Formula  Space group  System  Method  Substitution energy E<sub>sub</sub> [eV]
ZrGaAl<sub>2</sub>  P4/mmm  zirconium-site scandium, 1-in-8 replacement  DFT (r2SCAN)  -0.10